{"formula": "V₂CAs MAX phase(0001) surface", "case": "outermost layer a half-occupied layer of As, subsurface V", "xc": "r2SCAN", "surface energy [J/m²]": 1.52}
{"formula": "tetragonal RuFr₄O₄", "sg": "I4/m", "xc": "r2SCAN+rVV10", "magnetic moment [μB per atom]": 0.00}
{"formula": "orthorhombic FeMg₂Na₂H₈", "sg": "Pbam", "case": "at 300 K", "xc": "r2SCAN", "frequency below which heat is carried in 100 nm grains (50%) [cm-1]": 93, "frequency below which heat is carried in 100 nm grains (90%) [cm-1]": 261}
{"formula": "NbTaSi3C5", "sg": "P3m1", "xc": "r2SCAN", "density of states within about 0.2 eV of the Fermi level [states/eV per atom]": 0.360}